Computed values

Formula; Space group; Case; Theory; Adsorption energy of CO by a learned potential, on a structure that it relaxed and DFT didn't [eV]
orthorhombic SrRh4As3; Pnma; (100) face; learned potential, on a structure that it relaxed and DFT didn't; -1.19